First-principles data

AuSn with 1 of 10 Au atoms replaced by Fe and 2 of 10 Sn atoms by Pb by DFT-r2SCAN -> reaction volume change ΔV/V$_{0}$ (elements → compound) 2.10 %, heat of formation -0.130 eV/atom, energy relative to the lowest-energy decomposition products 0.036 eV/atom
Cu3Sn with Co on 6 of 30 Cu sites and Al on 2 of 10 Sn sites by DFT-r2SCAN (remark: it fails the test of stability) -> reaction volume change ΔV/V$_{0}$ (elements → compound) -8.36 %, heat of formation -0.0126 eV/atom, energy relative to the lowest-energy decomposition products 0.062 eV/atom